orthorhombic MgSiN2 was studied in r²SCAN, where its electron effective mass m* equals 0.36 m_0.

Pb vacancy in NaPbB5O9 (P21/c) was studied in r²SCAN with HSE06 band edges, where its (-/2-) level relative to the valence band maximum equals 2.86 eV and its (-/2-) level's depth below the conduction band minimum equals 3.09 eV.

Ga2SiS (I-42d) (uniaxial [100] strain of -1%) was studied in r²SCAN+D4, where its lowest optical phonon frequency at Γ (imaginary shown as negative) equals 84.14 cm^-1, its mean clamped-ion dielectric constant equals 10.17 and its directionally averaged long-wavelength refractive index equals 3.189.

Within r²SCAN+U, UWO5 (P222_1) is found to have an average QTAIM charge of U of 2.92 e, an average QTAIM charge of W of 2.88 e and an average QTAIM charge of O of -1.16 e.

Within r²SCAN+rVV10, K2TbDySe4 (P2/m) (remark: 4f levels left out) is found to have an E_hull of 0.0 meV atom⁻¹ and a mass density of 5.21 g/cc.

Within Stillinger-Weber (force field), HgCd4SSe4 (R3m) is found to have a VRH shear modulus G of 29.89 GPa, a Hill-averaged Young's modulus of 75.85 GPa, an elastic constant C11 of 97.53 GPa, an elastic constant C12 of 34.63 GPa, an elastic constant C13 of 31.61 GPa and an elastic constant C33 of 100.9 GPa.

C14H15Br2NO (P-1) was studied in r²SCAN+rVV10, where its electric field gradient Vzz at O equals -14.3 ×10²¹ V/m², its O quadrupolar asymmetry parameter ηQ equals 0.27, its O NQCC (absolute value) equals 8.88 MHz, its max. NQR freq. (O) equals 2.63 MHz, its electric field gradient Vzz at N equals -8.51 ×10²¹ V/m² and its N quadrupolar asymmetry parameter ηQ equals 0.14.

Within r²SCAN+rVV10, La3PTe2 (Immm) is found to have a mean atomic volume of 31.6 Å³ per atom.